Computed values

Y₂TiIr₂ in C2/c by DFT-r2SCAN => volume of the conventional unit cell 422.0 Å³, number of formula units Z 4
TlYSe₂ in R3̄m by r2SCAN+rVV10 => volume of the conventional unit cell (hexagonal axes) 342.7 Å³, number of formula units Z 3